Simulation summary

1. tin hafnium oxide SnHfO₃ (R3̄), isolated sheet, 1 ML: r²SCAN+rVV10 energy of cleavage 0.24 J/m²
2. BiSbTe₃, isolated sheet, under an in-plane biaxial strain of +1.5%: PBE+D3 m_h* (harmonic average over directions) 0.679 m_0, strain energy 3.614 meV per atom, average in-plane stress (tensile positive) 1.135 N/m
3. GaBNP (P3m1), +3.6% biaxial strain parallel to (0001): TPSS (remark: doubtful: the gap is so narrow that the bands may be inverted) effective mass of electrons 0.21 m_0
4. epsilon-iron(III) oxyhydroxide: r²SCAN+U computed bandgap energy 2.24 eV